Calculations on Ba2AgHfAsO3 [P4/nmm] with r²SCAN yield a cell volume (Z = 2) of 294.7 Å³ and a volume per atom of 18.42 Å³.

Calculations on Ti3Nb3W2Al4 [I4/mmm] with MACE-MPA-0 (machine-learned potential) yield a cell volume V of 397.7 Å³ and a number of formula units Z of 2.

With SevenNet-0 (machine-learned potential), we obtain for CsBaCO3F [P-6m2] a cell volume (7 atoms) of 144.1 Å³ and a volume per atom of 20.58 Å³.

With PET-OMat-S (machine-learned potential), we obtain for hexagonal NbCr6Ge6 [P6/mmm] a cell volume V of 180.0 Å³ and a number of formula units Z of 1.

With GGA-PBEsol, we obtain for monoclinic Al3PAsSb [Cm] a cell volume V of 287.5 Å³ and a number of atoms in the cell of 12.

Calculations on tetragonal YbSnWO6 [P4mm] with LDA yield a unit cell volume of 117.5 Å³ and a number of atoms in the cell of 9.

Calculations on cubic perovskite CaSnO3 with GGA-PBEsol yield a unit cell volume (Z = 1) of 65.24 Å³.

Calculations on Re2P [Pnma] with PBE+D3 yield a unit cell volume of 162.1 Å³ and a number of atoms in the cell of 12.

With r2SCAN+rVV10, we obtain for monoclinic Pb2GeS4 [C2/c] a cell volume (Z = 4) of 775.3 Å³.

With r²SCAN, we obtain for Ge2TaO6 [P21/c] a unit-cell volume (Z = 8) of 781.9 Å³.

Calculations on tetragonal Mg2GdLi [I4/mmm] with HSEsol yield a cell volume V of 194.6 Å³ and a number of atoms in the cell of 8.

With GGA-PBEsol, we obtain for tetragonal ordered W0.5Mo0.5Al [P4mm] a cell volume of 60.51 Å³ and a number of atoms in the cell of 4.